Simulation summary

* KNa2SmI6 (R3): r2SCAN+rVV10 shifted to the HSE06 gap n∞ 1.89, electronic dielectric constant 3.56, n at 589 nm 1.95, birefringence Δn at long wavelengths 0.004, birefringence at 589 nm 0.005, Abbe value 20
* BaGaNbO5 (C2/c): r2SCAN shifted to the HSE06 gap n∞ 2.02, electronic dielectric constant 4.07, n at 589 nm 2.07, birefringence Δn at long wavelengths 0.038, birefringence at 589 nm 0.043, Abbe value 26
* La2CuSbS5 (Ima2): r2SCAN shifted to the HSE06 gap n∞ 2.99, electronic dielectric constant 8.94, n at 589 nm 3.37, birefringence Δn at long wavelengths 0.122, birefringence at 589 nm 0.194, energy at which direct absorption first reaches 1 per micrometre 2.51 eV
* Si2As2O7 (P-1): r2SCAN+rVV10 shifted to the HSE06 gap n∞ 1.70, electronic dielectric constant 2.88, n at 589 nm 1.72, birefringence Δn at long wavelengths 0.059, birefringence at 589 nm 0.064, Abbe value 47
* Rb3CeAc3O8 (R-3m): r2SCAN shifted to the HSE06 gap n∞ 1.79, electronic dielectric constant 3.20, n at 589 nm 1.82, birefringence Δn at long wavelengths 0.105, birefringence at 589 nm 0.116, Abbe value 35
* Sr4Rh2ZrO9 (P321): r2SCAN shifted to the HSE06 gap n∞ 2.09, electronic dielectric constant 4.36, n at 589 nm 2.14, birefringence Δn at long wavelengths 0.203, birefringence at 589 nm 0.229, Abbe value 27
* BaBi3Fe3TiO12 (R3): r2SCAN+U shifted to the HSE06 gap n∞ 2.37, electronic dielectric constant 5.61, n at 589 nm 2.48, birefringence Δn at long wavelengths 0.083, birefringence at 589 nm 0.105, Abbe value 17
* GeF2 (P212121): r2SCAN+rVV10 shifted to the HSE06 gap n∞ 1.74, electronic dielectric constant 3.04, n at 589 nm 1.78, birefringence Δn at long wavelengths 0.056, birefringence at 589 nm 0.066, Abbe value 29
* K2CeUN4 (P2/m): r2SCAN shifted to the HSE06 gap + spin-orbit coupling n∞ 2.42, electronic dielectric constant 5.83, n at 589 nm 2.57, birefringence Δn at long wavelengths 0.519, birefringence at 589 nm 0.636, energy at which direct absorption first reaches 1 per micrometre 2.89 eV
* Rb2NpI5Cl (I4mm): r2SCAN+rVV10 shifted to the HSE06 gap n∞ 1.99, electronic dielectric constant 3.95, n at 589 nm 2.16, birefringence Δn at long wavelengths 0.016, birefringence at 589 nm 0.025, energy at which direct absorption first reaches 1 per micrometre 2.25 eV
* Ca3MgMnO6 (R-3c): r2SCAN+U shifted to the HSE06 gap n∞ 2.01, electronic dielectric constant 4.03, n at 589 nm 2.06, birefringence Δn at long wavelengths 0.038, birefringence at 589 nm 0.045, Abbe value 24
* SrZr(PO4)2 (P-3m1): r2SCAN shifted to the HSE06 gap n∞ 1.69, electronic dielectric constant 2.85, n at 589 nm 1.71, birefringence Δn at long wavelengths 0.038, birefringence at 589 nm 0.039, Abbe value 49